Calculated properties

* open-framework silicon (Si24), 300 K: DFT-r2SCAN κ_L 65 W/m·K, isotopically pure κ_ph 68 W/m·K, lattice thermal conductivity at a grain size of 100 nm 21 W/m·K, lattice component of thermal diffusivity 42 mm²/s, heat capacity at constant volume (C_v) 1.53 MJ/(m³ K), heat-capacity-weighted relative anharmonic linewidth (% of phonon frequency) 0.33 [experimental value: Si (Fd-3m): thermal conductivity 150 W/(m K) (bulk)]
* BaSi2As2 (P42mc), 300 K: r²SCAN+rVV10 phonon thermal conductivity along the a axis 2.7 W/m·K, b-direction phonon thermal conductivity k_ph 2.7 W/m·K, c-axis phonon thermal conductivity k_ph 2.6 W/m·K
* CuBO2 (I-42d), at 300 K: DFT-r2SCAN phonon thermal conductivity along the a axis 5.0 W/m·K, b-direction phonon thermal conductivity k_ph 5.0 W/m·K, c-axis phonon thermal conductivity k_ph 5.6 W/m·K
* AlGaLa2O6 (C2/m), 600 K: DFT-r2SCAN phonon thermal conductivity along the a axis 2.7 W/m·K, b-direction phonon thermal conductivity k_ph 3.1 W/m·K, c-axis phonon thermal conductivity k_ph 3.2 W/m·K
* Cu2Mg2Ca3P4 (P-3m1), 300 K: DFT-r2SCAN phonon thermal conductivity along the a axis 6.3 W/m·K, b-direction phonon thermal conductivity k_ph 6.3 W/m·K, c-axis phonon thermal conductivity k_ph 3.6 W/m·K
* SrMg2As2O8 (P-1), 600 K: DFT-r2SCAN κ_L 1.7 W/m·K, isotopically pure κ_ph 1.7 W/m·K, lattice thermal conductivity at a grain size of 100 nm 1.5 W/m·K, lattice component of thermal diffusivity 0.57 mm²/s, heat capacity at constant volume (C_v) 2.92 MJ/(m³ K), heat-capacity-weighted relative anharmonic linewidth (% of phonon frequency) 5.8
* Pt4ZrHf2Sb4 (I-42m), 600 K: DFT-r2SCAN phonon thermal conductivity along the a axis 4.1 W/m·K, b-direction phonon thermal conductivity k_ph 4.1 W/m·K, c-axis phonon thermal conductivity k_ph 3.7 W/m·K
* CoSiB2O6 (R-3), 600 K: r²SCAN+U κ_L 9.8 W/m·K, isotopically pure κ_ph 9.9 W/m·K, lattice thermal conductivity at a grain size of 100 nm 7.6 W/m·K, lattice component of thermal diffusivity 2.4 mm²/s, heat capacity at constant volume (C_v) 4.13 MJ/(m³ K), heat-capacity-weighted relative anharmonic linewidth (% of phonon frequency) 1.8